Computed values

hexagonal Ti$_2$NbAlB$_8$ (P6/mmm); r2SCAN; 400–700 nm absorption cross section per volume of a sphere in water in the small-particle limit 14 μm²/μm³; 700–1350 nm absorption cross section per volume of a sphere in water in the small-particle limit 4.8 μm²/μm³
Sc3Pt4Ge4 (Immm); r2SCAN; 400–700 nm absorption cross section per volume of a sphere in water in the small-particle limit 11 μm²/μm³; 700–1350 nm absorption cross section per volume of a sphere in water in the small-particle limit 3.5 μm²/μm³
rhombohedral Li$_3$Cu$_2$Ge$_2$ (R$\bar{3}$m); r2SCAN; 400–700 nm absorption cross section per volume of a sphere in water in the small-particle limit 26 μm²/μm³; 700–1350 nm absorption cross section per volume of a sphere in water in the small-particle limit 5.0 μm²/μm³
Mg8RhBi2 (C2/m); r2SCAN; 400–700 nm absorption cross section per volume of a sphere in water in the small-particle limit 12 μm²/μm³; 700–1350 nm absorption cross section per volume of a sphere in water in the small-particle limit 4.8 μm²/μm³
Ni6B2As (Immm); r2SCAN; 400–700 nm absorption cross section per volume of a sphere in water in the small-particle limit 20 μm²/μm³; 700–1350 nm absorption cross section per volume of a sphere in water in the small-particle limit 5.4 μm²/μm³
hexagonal ScRh$_6$SiP$_3$ (P$\bar{6}$); r2SCAN; 400–700 nm absorption cross section per volume of a sphere in water in the small-particle limit 12 μm²/μm³; 700–1350 nm absorption cross section per volume of a sphere in water in the small-particle limit 4.6 μm²/μm³
orthorhombic MgZn$_4$Al (Immm); r2SCAN; 400–700 nm absorption cross section per volume of a sphere in water in the small-particle limit 5.0 μm²/μm³; 700–1350 nm absorption cross section per volume of a sphere in water in the small-particle limit 1.9 μm²/μm³
tetragonal LaIr$_4$Ge$_2$ (P4$_2$/mnm); r2SCAN; 400–700 nm absorption cross section per volume of a sphere in water in the small-particle limit 11 μm²/μm³; 700–1350 nm absorption cross section per volume of a sphere in water in the small-particle limit 3.2 μm²/μm³
Sc3Ag2Al4 (C2/m); r2SCAN; 400–700 nm absorption cross section per volume of a sphere in water in the small-particle limit 20 μm²/μm³; 700–1350 nm absorption cross section per volume of a sphere in water in the small-particle limit 6.0 μm²/μm³
cubic MgCoRhAl (F$\bar{4}$3m); r2SCAN; 400–700 nm absorption cross section per volume of a sphere in water in the small-particle limit 22 μm²/μm³; 700–1350 nm absorption cross section per volume of a sphere in water in the small-particle limit 4.7 μm²/μm³
hexagonal NaCdBi (P6$_3$mc); r2SCAN+rVV10; 400–700 nm absorption cross section per volume of a sphere in water in the small-particle limit 11 μm²/μm³; 700–1350 nm absorption cross section per volume of a sphere in water in the small-particle limit 2.1 μm²/μm³
monoclinic SrAg$_3$Ga$_9$ (C2/m); r2SCAN; 400–700 nm absorption cross section per volume of a sphere in water in the small-particle limit 8.5 μm²/μm³; 700–1350 nm absorption cross section per volume of a sphere in water in the small-particle limit 2.1 μm²/μm³
orthorhombic TlAg$_5$Te$_4$ (Immm); r2SCAN+rVV10; 400–700 nm absorption cross section per volume of a sphere in water in the small-particle limit 12 μm²/μm³; 700–1350 nm absorption cross section per volume of a sphere in water in the small-particle limit 11 μm²/μm³
Mg3Ru2ZnSn3 (P-62m); r2SCAN; 400–700 nm absorption cross section per volume of a sphere in water in the small-particle limit 11 μm²/μm³; 700–1350 nm absorption cross section per volume of a sphere in water in the small-particle limit 5.6 μm²/μm³
tetragonal Zr$_2$CuSb$_3$ (P$\bar{4}$m2); r2SCAN; 400–700 nm absorption cross section per volume of a sphere in water in the small-particle limit 13 μm²/μm³; 700–1350 nm absorption cross section per volume of a sphere in water in the small-particle limit 5.6 μm²/μm³
tetragonal HfTiAu$_4$ (P4/mmm); r2SCAN; 400–700 nm absorption cross section per volume of a sphere in water in the small-particle limit 12 μm²/μm³; 700–1350 nm absorption cross section per volume of a sphere in water in the small-particle limit 4.7 μm²/μm³